First-principles data

- ZrAs2Te (space group Pm): r2SCAN+rVV10 exfoliation energy 19.9 meV/Å², exfoliation energy 70 meV/atom, exfoliation energy from a better stacking 21.3 meV/Å²
- InTe₃ (space group Cmcm, no. 63): r2SCAN+rVV10 exfoliation energy 24.8 meV/Å², exfoliation energy without the dispersion term 7.6 meV/Å²
- Mg3Si4O10(OH)2 (space group P-1): r2SCAN+rVV10 exfoliation energy 15.7 meV/Å², exfoliation energy 18 meV/atom, layer ionisation energy 8.47 eV, layer electron affinity 2.19 eV, layer thickness between outermost nuclei 6.53 Å
- LiCrP₂S₆ (space group C2/c, no. 15): r2SCAN+rVV10 exfoliation energy 14.8 meV/Å², exfoliation energy 52 meV/atom, layer ionisation energy 6.73 eV, layer electron affinity 4.22 eV
- Hg3O2(SO4) (space group P3121): r2SCAN+rVV10 exfoliation energy 40.0 meV/Å², exfoliation energy 173 meV/atom, layer ionisation energy 6.50 eV
- 1T-vanadium disulfide: r2SCAN+rVV10 exfoliation energy 23.7 meV/Å²
- GaSbS₃ (space group Pnma, no. 62): r2SCAN+rVV10 exfoliation energy 22.2 meV/Å², exfoliation energy 78 meV/atom, layer ionisation energy 5.77 eV
- CaPb₃Br₈ (space group R3̄m, no. 166): r2SCAN+rVV10 exfoliation energy 10.6 meV/Å², exfoliation energy 59 meV/atom, layer ionisation energy 7.26 eV
- BaSrMgPd (space group R3m, no. 160): r2SCAN+rVV10 exfoliation energy 36.9 meV/Å², exfoliation energy 169 meV/atom, exfoliation energy from a better stacking 37.3 meV/Å², layer states at Fermi level 0.63 per eV per atom, layer step in vacuum level 0.14 eV
- TiGeO3 (space group R-3): r2SCAN+U+rVV10 exfoliation energy 15.82 meV/Å²
- NbSe₂ (niobium diselenide) (space group P6̄m2, no. 187), layer: kind 2 of 3: r2SCAN+rVV10 exfoliation energy 23.7 meV/Å², exfoliation energy 83 meV/atom, exfoliation energy from a better stacking 24.2 meV/Å², layer ionisation energy 5.61 eV
- HfZrSe₆ (space group Pm, no. 6): r2SCAN+rVV10 exfoliation energy 20.8 meV/Å², exfoliation energy 53 meV/atom, layer step in vacuum level 0.07 eV